{"formula": "ZrSiO₄", "sg": "I4₁/amd, #141", "case": "point defect La_{Zr}", "xc": "HSE06", "net spin moment (charge +1) [μB]": 2, "net spin moment (charge 0) [μB]": 1, "net spin moment (charge -1) [μB]": 0}
{"formula": "4H-SiC", "case": "point defect Be_{Si}", "xc": "HSE06", "net spin moment (charge -1) [μB]": 1, "net spin moment (charge -2) [μB]": 0}
{"formula": "β-Si₃N₄", "case": "V_{Si}-P_{Si}", "xc": "HSE06", "remark": "the host may rearrange around P_Si–v_Si(+1); P_Si–v_Si can rearrange into a lower defect", "net spin moment (charge +1) [μB]": 2}
{"formula": "wurtzite GaN", "sg": "P6₃mc, #186", "case": "Li_{Ga}-B_{Ga}", "xc": "HSE06", "remark": "the host may rearrange around B_Ga–Li_Ga(+2)", "net spin moment (charge +2) [μB]": 2}